Simulation summary

We ran HISS on tetragonal Ga$_2$ZnSe$_4$ in P-42m, tetragonal and found that its unit cell volume (7 atoms) is 166.3 Å³.
We ran r²SCAN+rVV10 on cubic Sr$_3$N$_2$ in Ia-3, cubic and found that its unit cell volume (Z = 16) is 1819 Å³.
We ran r²SCAN on RbNb2O4 in Pmm2 and found that its cell volume V (Z = 2) is 213.6 Å³.
When K2GeH6 in Fm-3m is calculated with r²SCAN+rVV10, the volume of the conventional unit cell (36 atoms) is 470.9 Å³.
We ran PBEsol on GeSi4 in C2 and found that its volume of the unit cell is 410.3 Å³ and its number of formula units Z is 4.
When monoclinic LiScC$_2$N$_4$ in C2/m, monoclinic is calculated with r²SCAN, the unit cell volume (Z = 2) is 181.1 Å³.
We ran r²SCAN+U on CaCoF5 in C2/c and found that its cell volume V (Z = 4) is 398.2 Å³.
We ran PET-OMat-S (machine-learned potential) on tetragonal Ca$_2$SbH in P4/nmm, tetragonal and found that its unit cell volume (8 atoms) is 184.6 Å³.
We ran PET-MAD-S 1.6 (machine-learned potential) on orthorhombic LiCsGe$_2$ in Imm2, orthorhombic (remark: doubtful: it relaxed to a cell whose proportions differ from the given one's by over 8%) and found that its unit cell volume is 367.6 Å³ and its number of atoms in the cell is 8.
When ThNiPb in F-43m is calculated with r²SCAN+rVV10, the unit-cell volume is 287.2 Å³, the number of formula units Z is 4 and the volume per atom is 23.93 Å³.
When CuBeInS3 in Cc is calculated with r²SCAN, the volume of the unit cell (Z = 4) is 447.1 Å³.
When beta-CrPO$_4$ in Cmcm, orthorhombic is calculated with r²SCAN+U+rVV10, the cell volume is 244.6 Å³ and the number of atoms in the cell is 24.
When monoclinic Sn$_2$S$_3$Se in Cm, monoclinic is calculated with LDA, the unit cell volume (12 atoms) is 271.4 Å³.
We ran MACE-MPA-0+D3(BJ) (machine-learned potential) on AlAsSiS in P3m1 and found that its cell volume is 89.84 Å³, its number of atoms in the cell is 4 and its volume per atom is 22.46 Å³.
When PaSc3Pd12 in Im-3m is calculated with r²SCAN, the unit cell volume (32 atoms) is 514.6 Å³.
We ran PBEsol on Ga4SiGeSe2 in I-4 and found that its cell volume V is 377.4 Å³ and its number of atoms in the cell is 16.
When orthorhombic Al$_3$YN$_4$ in Pmn2$_1$, orthorhombic is calculated with r²SCAN, the unit cell volume is 370.2 Å³ and the number of formula units Z is 4.
When tetragonal ZnHg$_2$MgTe$_4$ in P-4m2, tetragonal is calculated with r²SCAN+rVV10+SOC, the conventional cell volume (8 atoms) is 259.6 Å³.
When tetragonal Au$_5$V$_4$Nb in P4/mmm, tetragonal is calculated with BEEF-vdW, the conventional cell volume is 161.7 Å³ and the number of formula units Z is 1.
When rhombohedral BeB$_2$O$_4$ in R-3, rhombohedral is calculated with B3LYP, the cell volume V (hexagonal axes) is 902.2 Å³ and the number of atoms in the cell is 126.
When orthorhombic Ta$_2$NaRbO$_6$ in Amm2, orthorhombic is calculated with PBEsol, the unit-cell volume is 253.6 Å³, the number of formula units Z is 2 and the volume per atom is 12.68 Å³.
When PtCu2Al2 in R3m is calculated with EAM (force field) (remark: doubtful: it relaxed to a cell whose proportions differ from the given one's by over 8%), the cell volume V (hexagonal axes, 15 atoms) is 212.1 Å³.
We ran PBE on zircon-type CrErO$_4$ and found that its conventional cell volume (Z = 4) is 315.6 Å³ and its volume per atom is 13.15 Å³.
We ran SCAN+rVV10 on trigonal Ga$_2$Pt$_2$ScCa in P-3m1, trigonal and found that its conventional cell volume is 113.0 Å³, its number of atoms in the cell is 6 and its volume per atom is 18.83 Å³.